According to DFT-PBEsol, B6PBi3Sb2 (P3m1) has a min. optical phonon freq. at Γ (imag. as negative) of 44.84 cm^-1.
According to r²SCAN with HSE06 band edges, C on N's site in Ca3AlN3 (P21/c) (site 4e at 0.26 0.62 0.53, in the growth that favours it most) has an E_f(q = +1, EF = E_VBM) of 1.66 eV, an E_f(q = 0, EF = E_VBM) of 2.58 eV and an E_f(q = -1, EF = E_VBM) of 4.29 eV.
At the DFT-r2SCAN level, NiPd2Pt (P4mm, tetragonal) shows an interband contribution to ε2 at 0.5 eV of 132, an interband contribution to ε2 at 0.75 eV of 70, an interband contribution to ε2 at 1 eV of 46, an interband contribution to ε2 at 1.25 eV of 32, an interband contribution to ε2 at 1.5 eV of 28 and an interband contribution to ε2 at 2 eV of 17.
According to DFT-r2SCAN, SrPdAuSi2 (I-4m2, tetragonal) (remark: metallic, and in good metals electrons carry most of the heat) has a Wiedemann–Franz electronic thermal conductivity at 300 K of 35 W m-1 K-1, a bulk modulus divided by modulus of rigidity of 2.13, a vl of 4.61 km s⁻¹, a shear-wave speed cs of 2.48 km s⁻¹, an average sound velocity of 2.76 km s⁻¹, a Debye temp. of 308 K and a theoretical minimum κL of 0.74 W m-1 K-1.